Compound  Space group  measured  Functional  Remark  Bulk-to-shear modulus ratio  Longitudinal sound velocity v<sub>L</sub> [km s⁻¹]  Transverse elastic wave velocity v<sub>t</sub> [km s⁻¹]  Debye-averaged speed of sound [km s⁻¹]  θ<sub>D</sub> [K]  Minimum lattice thermal conductivity [W/m-K]
MnSeO4  Pnma  -  r2SCAN+U  -  2.00  5.05  2.76  3.08  385  1.0
Rh<sub>5</sub>Ba<sub>2</sub>Ge<sub>4</sub>  Fmmm, #69  -  r2SCAN  metallic, and in good metals electrons carry most of the heat  2.21  4.56  2.42  2.71  297  0.71
GaIrTiMg  F-43m, #216  -  r2SCAN  -  3.09  4.82  2.29  2.58  309  0.85
copper(II) selenite  C2/m, #12  -  r2SCAN+rVV10  -  1.96  3.61  1.99  2.22  275  0.74
MgZr3Mn2  P4/mmm  -  r2SCAN  metallic, and in good metals electrons carry most of the heat  1.73  4.85  2.77  3.08  336  0.78
herderite (CaBePO<sub>4</sub>F)  -  -  r2SCAN  -  1.70  7.46  4.28  4.75  635  1.8
calcium tin oxide  C2/c, #15  CaSnO3 (orthorhombic, Pnma): longitudinal speed of sound = 6.97 km/s (polycrystal); CaSnO3 (perovskite structure, Pnma): transverse speed of sound = 3.87 km/s (polycrystal)  r2SCAN  -  2.12  7.04  3.79  4.23  543  1.5
Sc<sub>4</sub>AsP<sub>2</sub>Se  P2/m, #10  -  r2SCAN  metallic, and in good metals electrons carry most of the heat  1.43  6.68  4.02  4.45  491  1.1
In<sub>2</sub>ZnLa<sub>3</sub>  P4/mmm, #123  -  r2SCAN  metallic, and in good metals electrons carry most of the heat  1.98  3.51  1.93  2.15  207  0.43
Pd6AuSb  P4/mmm  -  r2SCAN  metallic, and in good metals electrons carry most of the heat  5.50  4.11  1.57  1.79  212  0.64
Cs2Cu2TiSe4  P42/mcm  -  r2SCAN+rVV10  -  1.62  3.48  2.02  2.24  223  0.47
La3AuZn2  P4/mmm  -  r2SCAN  metallic, and in good metals electrons carry most of the heat  2.14  3.43  1.84  2.05  205  0.44